Simulation summary

r²SCAN gives Ca2Au4Zn3Al (P-4m2) a field gradient Vzz (Ca) of 0.91 ×10²¹ V/m², a field gradient's asymmetry (Ca) of 0.10, a quadrupole coupling size (Ca) of 0.901 MHz, a highest NQR line (Ca) of 0.193 MHz, a field gradient Vzz (Al) of -0.63 ×10²¹ V/m² and a field gradient's asymmetry (Al) of 0.00.
r²SCAN predicts that a single gold impurity atom in Rh2Al5 (P63/mmc) (remark: it replaces Rh) has a heat of solution at saturation of 0.84 eV and a change of volume of 5.2 Å³ per solute atom.